DFT results

MgCuSSe [R3m, #160] was studied in SevenNet-0 (machine-learned potential), where its unit cell volume (hexagonal axes, Z = 6) equals 533.0 Å³.
Within rev-vdW-DF2, SeS₂ [P3̄m1, #164] is found to have a cell volume (3 atoms) of 62.87 Å³.
Within r²SCAN, CaMgTl₂ [Fm3̄m, #225] is found to have a cell volume of 415.4 Å³ and a number of atoms in the cell of 16.
AgAl2O3I [Cm] was studied in SevenNet-0 (machine-learned potential) (remark: doubtful: it relaxed to a cell whose proportions differ from the given one's by over 8%), where its volume of the unit cell (Z = 2) equals 233.9 Å³.
CsRbIrCl₄Br₂ [I4̄m2, #119] was studied in GGA-PBEsol, where its cell volume (18 atoms) equals 521.7 Å³.
MoWTe₄ [Pmm2, #25] was studied in r2SCAN+rVV10, where its volume of the unit cell (6 atoms) equals 169.8 Å³.
zinc-blende AlP [F-43m] was studied in PBE+D3(BJ), where its unit cell volume (8 atoms) equals 162.1 Å³.
wurtzite AlN was studied in PET-MAD-S 1.6+D3(BJ) (machine-learned potential), where its cell volume V equals 41.20 Å³ and its number of formula units Z equals 2.
Within GGA-PBE, AlGa₂PAs₂ [Imm2, #44] is found to have a unit cell volume (12 atoms) of 272.2 Å³.
HfWN2O2 [C2/m] was studied in GGA-PBEsol, where its unit cell volume (Z = 4) equals 327.5 Å³ and its volume per atom equals 13.65 Å³.
La₄Al₃FeC₄N₄ [I4̄2m, #121] was studied in MACE-MPA-0 (machine-learned potential), where its unit cell volume equals 421.2 Å³ and its number of formula units Z equals 2.
Within HSE, Tl3PS4 [Pnma] is found to have a unit cell volume of 927.7 Å³ and a number of formula units Z of 4.
Within PET-OMat-S (machine-learned potential), AuSn₂ [Fm3̄m, #225] is found to have a unit cell volume of 312.6 Å³ and a number of formula units Z of 4.
rock-salt CaSe [Fm-3m] was studied in LDA, where its unit-cell volume equals 195.4 Å³ and its number of formula units Z equals 4.
Within PBE+U, Na2FeS2O8 [C2/c] is found to have a volume of the unit cell (Z = 4) of 666.1 Å³.
Ga₂AlAs₂Sb [I4̄m2, #119] was studied in r²SCAN, where its unit cell volume (Z = 2) equals 297.1 Å³ and its volume per atom equals 24.75 Å³.
GaAlN₂ [R3̄m, #166] was studied in GGA-PBEsol, where its conventional cell volume (hexagonal axes) equals 106.2 Å³ and its number of formula units Z equals 3.
GeO2 [Pna21] was studied in AM05, where its unit-cell volume (12 atoms) equals 185.6 Å³.
Within r2SCAN+rVV10, C14H4S12 [P-1] is found to have a unit-cell volume of 451.3 Å³, a number of atoms in the cell of 30 and a volume per atom of 15.04 Å³.
Ge₂ZrTiO₆ [P4mm, #99] was studied in GGA-PBEsol, where its unit cell volume equals 128.9 Å³ and its number of formula units Z equals 1.
Within GGA-PBEsol, Ru2Ni [P4/nmm] is found to have a cell volume (Z = 2) of 74.63 Å³.
In₅GaAsP₃Sb₂ [P1, #1] was studied in r²SCAN, where its cell volume (12 atoms) equals 336.7 Å³.
TaHfMo4 [P-3m1] was studied in r²SCAN, where its unit cell volume (6 atoms) equals 100.4 Å³.
W₂MoS₈O [Cmmm, #65] was studied in PET-MAD-S 1.6 (machine-learned potential), where its volume of the unit cell equals 622.7 Å³ and its number of atoms in the cell equals 24.